Computed values

SevenNet-0 (machine-learned potential) predicts that La2RuCu3 in R-3m has a volume of the unit cell (hexagonal axes) of 331.6 Å³, a number of atoms in the cell of 18 and a volume per atom of 18.42 Å³.